Calculated properties

crystal	symmetry	functional	remark	result
Zr2TiIr2	Immm	r2SCAN meta-GGA	-	DOS(E<sub>F</sub>) 0.92 per eV per atom
PdTa	P4/nmm, tetragonal	r2SCAN meta-GGA	metallic, and in good metals electrons carry most of the heat	Wiedemann–Franz electronic thermal conductivity at 300 K 50 W/(m K); ratio of bulk modulus to shear modulus 2.82; compressional wave velocity 4.73 km/s; transverse sound velocity 2.32 km/s; mean sound velocity v<sub>m</sub> 2.61 km/s; Debye temperature T<sub>D</sub> 305 K; lower limit of lattice thermal conductivity 0.81 W/(m K)